Ca3SiN (Pm-3m, cubic), constrained to the Ca3GeN lattice | PBEsol (remark: doubtful) | electron-phonon coupling constant λ 0.402
hcp Zr, +1.2% uniaxial strain parallel to [11-20] | PBEsol (remark: doubtful: the k-mesh, or the interpolation on it, may be too coarse) | electron-phonon coupling constant λ 0.724 [experiment: unstrained Zr (hcp, P63/mmc): electron–phonon coupling constant 0.41]
AlZnTa (Imma, orthorhombic) | r²SCAN | density 10.13 g/cm³ | energy above competing phases 10 meV/atom | cohesive energy 4.67 eV/atom | states at Fermi level 0.10 per eV per atom
WTi2B4 (Imm2, orthorhombic) | r²SCAN | volume 9.5 Å³ per atom